Simulation summary

| crystal | symmetry | system | method | result |
|---|---|---|---|---|
| inverse spinel Ga2MgO4 | Imma, no. 74 | missing Ga atom, 4a position with (x, y, z) = (0, 0, 0) | r²SCAN with HSE06 band edges | (2-/3-) level relative to the valence band maximum 3.02 eV; (2-/3-) level's depth below the conduction band minimum 1.53 eV |
| Ga3RhRu2 | Cmmm, no. 65 | - | r²SCAN | main component V_zz of the EFG tensor at Ru -2.15 ×10²¹ V/m²; EFG asymmetry parameter η at the Ru site 0.10; magnitude of e²qQ/h at the Ru site 23.9 MHz; maximum ruthenium nuclear quadrupole resonance (NQR) frequency 7.15 MHz; main component V_zz of the EFG tensor at Rh 4.23 ×10²¹ V/m²; EFG asymmetry parameter η at the Rh site 0.24 |